compound  space group  functional  surface energy of the lowest termination of the easiest face at the C-rich limit [J/m²]  work function of the lowest termination of the easiest face at the C-rich limit [eV]
Hf$_{3}$SiC$_{2}$  P6$_{3}$/mmc, No. 194  DFT-r2SCAN  2.06  3.36